Simulation summary

1. PZT 50/50 (R3m, No. 160): MACE-MPA-0 (machine-learned potential) cell volume V (hexagonal axes) 421.7 Å³, number of atoms in the cell 30
2. CoPuF6 (R-3, No. 148): r²SCAN+U volume of the conventional unit cell (hexagonal axes) 367.4 Å³, number of formula units Z 3
3. CsTe (Pbam, No. 55): PET-OMAD-S (machine-learned potential) volume of the unit cell (8 atoms) 339.7 Å³
4. Ag2HgSiTe4 (Pmn21, No. 31): MACE-MPA-0 (machine-learned potential) cell volume V 525.2 Å³, number of atoms in the cell 16
5. Y2ScAlS6 (R3, No. 146): r²SCAN+D3(BJ) unit-cell volume (hexagonal axes) 645.4 Å³, number of atoms in the cell 30
6. Ti2SbTe2 (R-3m, No. 166): r²SCAN+rVV10 volume of the conventional unit cell (hexagonal axes) 377.7 Å³, number of formula units Z 3
7. cadmium stannate (C2/m, No. 12): r²SCANh volume of the conventional unit cell 185.2 Å³, number of atoms in the cell 14, volume per atom 13.23 Å³
8. body-centered cubic magnesium: DFT (LDA) cell volume V 43.33 Å³, number of atoms in the cell 2
9. Fe2Co3Mn3 (R-3m): DFT-PBEsol unit cell volume (hexagonal axes) 260.0 Å³, number of atoms in the cell 24, volume per atom 10.83 Å³
10. Si3C2Ge (P3m1): DFT (LDA) cell volume V 75.77 Å³, number of atoms in the cell 6
11. ThCo2 (Fd-3m, No. 227): DFT-r2SCAN volume of the conventional unit cell 369.0 Å³, number of formula units Z 8
12. Sc8ZrN6 (R-3, No. 148): DFT-PBEsol unit cell volume (hexagonal axes) 624.9 Å³, number of atoms in the cell 45, volume per atom 13.89 Å³
13. Au3CuSn2 (Immm, No. 71): DFT-PBEsol (remark: doubtful: it relaxed to a cell whose proportions differ from the given one's by over 8%) unit-cell volume (Z = 2) 225.9 Å³
14. Ta4Co7Ag (C2/m, No. 12): EAM (force field) unit cell volume (24 atoms) 328.7 Å³
15. Bi12SiO20 (I23): DFT-PBE cell volume V (Z = 2) 1086 Å³
16. MgAg4Al2 (R-3m, No. 166): PET-OMat-S (machine-learned potential) volume of the unit cell (hexagonal axes) 384.2 Å³, number of formula units Z 3
17. Ag2ZnSnS3 (P1, No. 1): r²SCAN+rVV10 unit cell volume (35 atoms) 746.5 Å³
18. rock-salt SrTe (Fm-3m): WC conventional cell volume 286.9 Å³, number of formula units Z 4
19. C5H4N2O3S2 (P-1, No. 2): rVV10 volume of the unit cell (32 atoms) 348.4 Å³
20. In2Ga5AlN8 (P3m1, No. 156): DFT-PBE unit cell volume 202.4 Å³, number of formula units Z 1
21. 3R delafossite YCuO2: PET-OMAD-S (machine-learned potential) cell volume V (hexagonal axes) 180.6 Å³, number of atoms in the cell 12, volume per atom 15.05 Å³
22. SrBiVO5 (P1, No. 1): r²SCAN+rVV10 unit cell volume (Z = 2) 241.1 Å³
23. Mn2Fe5Ni (Imm2, No. 44): MACE-MPA-0 (machine-learned potential) conventional cell volume 174.4 Å³, number of formula units Z 2, volume per atom 10.90 Å³
24. Ti5Mo3 (Im-3m): r²SCAN+rVV10 cell volume V 254.4 Å³, number of atoms in the cell 16